Simulation summary

An In-site vacancy paired with In-site Ga in bixbyite In2O3 (Ia-3, #206) was studied in r2SCAN, where its acceptor ionization energy (0/−) equals 1.41 eV and its (−/3−) transition level above the valence band equals 1.45 eV.